DFT results

When tetragonal Hf3ZrZn4 intermetallic (#123) is calculated with r²SCAN, the colour CIELAB (L*) is 80, the colour CIELAB (a*) is -2, the colour CIELAB (b*) is 1 and the colour CIELAB (C*) is 2.
We ran r²SCAN on rhombohedral Y3Ag2Al7 intermetallic (#166) and found that its resistivity times mean free path along worst axis is 25.7 ×10⁻¹⁶ Ω m².
When the (0001) face of rhombohedral ZrCl (zirconium chloride) (#166) is calculated with r2SCAN+D4, the surface energy is 0.09 J/m2.
When monoclinic PbTcO4Cl (#12) is calculated with r2SCAN+rVV10 shifted to the HSE06 gap, the refractive index at 589 nm (along b) is 2.11, the refractive index at 589 nm (at 41° from c) is 2.25 and the refractive index at 589 nm (at 26° from a) is 2.28.